First-principles data

r2SCAN+rVV10 predicts that BaAg₂InTe₄ (I-42m, #121) has an electrons per atom (filled shells, In 5p) of 1.8, an electrons per atom (filled shells, Te 5s) of 1.8, a band centre from the Fermi level (filled shells, Te 5s) of -10.85 eV, an electrons per atom (filled shells, Te 5p) of 4.7 and a band centre from the Fermi level (filled shells, Te 5p) of -2.26 eV.